DFT results

Q: What does DFT (r2SCAN) give for tetragonal KIrAs (P4/nmm)?
A: The cell volume V is 172.1 Å³ and the number of atoms in the cell is 6.

Task: estimate the DFT-LDA result for tetragonal Ga2NAs (P-4m2).
Answer: cell volume V (4 atoms) 65.02 Å³

Q: What does hybrid DFT (HSE06) give for rock-salt potassium bromide (Fm-3m)?
A: The cell volume V (8 atoms) is 296.5 Å³.

Task: estimate the Hartree-Fock result for orthorhombic CaMgV4O10 (Amm2).
Answer: cell volume V 435.9 Å³ and number of atoms in the cell 32

Task: estimate the DFT (PBEsol) result for monoclinic Mg5CdSeTe5 (Cm).
Answer: cell volume V 774.9 Å³ and number of formula units Z 2

Q: What does optB88-vdW give for rutile stannic oxide (P42/mnm)?
A: The cell volume V is 76.19 Å³ and the number of formula units Z is 2.

Q: What does DFT (r2SCAN) give for Co2NiCu (R3m)?
A: The cell volume V (hexagonal axes) is 130.1 Å³ and the number of atoms in the cell is 12.

Q: What does r2SCAN+rVV10 give for orthorhombic Ca2AgPaS5 (Cmc21)?
A: The cell volume V (Z = 4) is 898.6 Å³.

Q: What does MACE-MPA-0 (machine-learned potential) give for tetragonal Sc2VAsO8 (I-4)?
A: The cell volume V (24 atoms) is 259.3 Å³ and the volume per atom is 10.80 Å³.

Q: What does DFT (PBEsol) give for rhombohedral In5P2As3 (R3m)?
A: The cell volume V (hexagonal axes) is 810.9 Å³ and the number of atoms in the cell is 30.

Q: What does DFT (r2SCAN) give for orthorhombic Pt3Bi2Sb (Cmcm)?
A: The cell volume V is 534.5 Å³, the number of atoms in the cell is 24 and the volume per atom is 22.27 Å³.

Q: What does OFR2 give for YScO3 (Imma)?
A: The cell volume V is 247.7 Å³, the number of formula units Z is 4 and the volume per atom is 12.39 Å³.

Task: estimate the r2SCAN+D3(BJ) result for monoclinic Sb2Te5 (C2/m).
Answer: cell volume V (14 atoms) 546.7 Å³

Q: What does HISS give for hexagonal ScTaZn4 (P63mc)?
A: The cell volume V (12 atoms) is 188.9 Å³.

Task: estimate the DFT (r2SCAN) result for rhombohedral Ba3Mg2In7 (R-3m).
Answer: cell volume V (hexagonal axes, Z = 3) 1063 Å³

Q: What does DFT (r2SCAN) give for Cd3Be2Se5 (Imm2)?
A: The cell volume V is 472.0 Å³ and the number of atoms in the cell is 20.

Q: What does r2SCAN+D3(BJ) give for rock-salt aluminium phosphide (Fm-3m)?
A: The cell volume V is 126.9 Å³ and the number of atoms in the cell is 8.

Task: estimate the r2SCAN+U result for rhombohedral CoRuF6 (R-3).
Answer: cell volume V (hexagonal axes, 24 atoms) 299.0 Å³

Q: What does PET-OMAD-S (machine-learned potential) give for trigonal GaBP2 (P3m1)?
A: The cell volume V is 62.04 Å³ and the number of atoms in the cell is 4.

Task: estimate the rev-vdW-DF2 result for monoclinic KAsSe2 (Cc).
Answer: cell volume V (32 atoms) 977.3 Å³ and volume per atom 30.54 Å³

Q: What does DFT (PBEsol) give for RuWCN (P63mc)?
A: The cell volume V (8 atoms) is 81.88 Å³.

Task: estimate the DFT (r2SCAN) result for tetragonal CuSn4 (P4/nbm).
Answer: cell volume V 241.6 Å³ and number of atoms in the cell 10

Task: estimate the PET-OMat-S (machine-learned potential) result for cubic Co7Ga (Fm-3m).
Answer: cell volume V 358.4 Å³ and number of formula units Z 4

Task: estimate the BEEF-vdW result for rhombohedral Sc4Ag2InAl (R-3m).
Answer: cell volume V (hexagonal axes) 506.7 Å³ and number of formula units Z 3

Q: What does r2SCAN+rVV10 give for monoclinic Sc5Se6 (C2/m)?
A: The cell volume V (Z = 2) is 473.9 Å³.

Task: estimate the PET-OMat-S (machine-learned potential) result for orthorhombic Sc3V3Bi2 (Amm2).
Answer: cell volume V (16 atoms) 325.8 Å³ and volume per atom 20.36 Å³

Q: What does DFT (r2SCAN) give for monoclinic K2Na2NpO4 (C2/m)?
A: The cell volume V (Z = 2) is 318.4 Å³.

Q: What does DFT (r2SCAN) give for WInO4 (Pmmm)?
A: The cell volume V (Z = 2) is 147.3 Å³.

Q: What does DFT (PBE) give for B20 iron germanide (P213)?
A: The cell volume V is 101.4 Å³ and the number of atoms in the cell is 8.

Q: What does DFT (r2SCAN) give for K2CdNp3O12 (C2/m)?
A: The cell volume V is 671.4 Å³, the number of formula units Z is 2 and the volume per atom is 18.65 Å³.

Q: What does r2SCAN+D3(BJ) give for Hf3S2Se3Te (P3m1)?
A: The cell volume V (9 atoms) is 225.9 Å³.

Q: What does DFT-LDA give for trigonal Ge2V2Te5 (P-3m1)?
A: The cell volume V (9 atoms) is 220.8 Å³.